Q: What does Boltzmann equation in PET-MAD, on a structure that the potential relaxed and DFT didn't give for Cs2Ga2TaAsO9 (P2_1/m) (temperature: 300)?
A: The isotropic average of the lattice thermal conductivity κl at 300 K from MLP-based BTE calculations is 1.06 W/m·K, the smallest principal value of the MLIP-based BTE lattice thermal conductivity tensor at 300 K is 0.90 W/m·K and the κL,max/κL,min at 300 K (MLIP, BTE) is 1.33.

Task: estimate the Boltzmann equation in PET-MAD, on a structure that the potential relaxed and DFT didn't result for In2WO6 (P4_2/mnm) (temperature: 300).
Answer: isotropic average of the lattice thermal conductivity κl at 300 K from MLP-based BTE calculations 12.13 W/m·K, κph at 300 K along the most thermally conductive direction, from the BTE using a machine learning potential (MLP) 12.64 W/m·K, smallest principal value of the MLIP-based BTE lattice thermal conductivity tensor at 300 K 11.11 W/m·K, κL,max/κL,min at 300 K (MLIP, BTE) 1.14, direction-averaged LTC in the isotopically pure limit at 300 K (MLP-based phonon BTE) 12.16 W/m·K and mean relative phonon linewidth at 300 K (BTE, machine-learning potential) 1.98 %